Computed values

With HSE06, we obtain for Cl substituting for O in a-GaO (atomic ratio Ga:O = 40:60) (average over sites, Fermi level at the valence band maximum, referenced to the Cl2 and O2 molecules) (remark: this method failed its lab check; a learned potential made the glass; only 3 of 6 sites gave a value; the carrier often lies away from the defect) a ΔHf of the defect, charge state 0 of 4.16 eV.
Calculations on a neutral O-site vacancy in α-quartz GeO2 (net charge 0) with r2SCAN (remark: this method missed its lab check) yield a defect formation energy (DFE) w.r.t. one half of a free O2 molecule of 3.33 eV.
With r2SCAN, we obtain for N substituting for O in a-AlMgO (atomic ratio Al:Mg:O = 28.6:14.3:57.1) (average over sites, Fermi level at the valence band maximum, referenced to the N2 and O2 molecules) (remark: the same calculation in HSE06 failed its lab check; a learned potential made the glass) a ΔHf of the defect, charge state +1 of 4.99 eV, a ΔHf of the defect, charge state 0 of 5.52 eV and a ΔHf of the defect, charge state -1 of 6.67 eV.